First-principles data

| compound | symmetry | theory | remark | result |
|---|---|---|---|---|
| Ba6AlSbAs | P-6 | DFT-r2SCAN | - | cell volume per atom 41.1 Å³/atom |
| melt-quenched amorphous ITO (In:Sn = 72:28) | - | r2SCAN+rVV10 | a learned potential made the glass | c_v (harmonic, 500 K) 0.420 J g⁻¹ K⁻¹; c_v (harmonic, 600 K) 0.432 J g⁻¹ K⁻¹ |